First-principles data

compound	symmetry	functional	absorption cross section per unit volume of a small sphere in water from 400 to 700 nm [μm²/μm³]	absorption cross section per unit volume of a small sphere in water from 700 to 1350 nm [μm²/μm³]
Ir2CuAl8	Immm	r²SCAN	11	4.4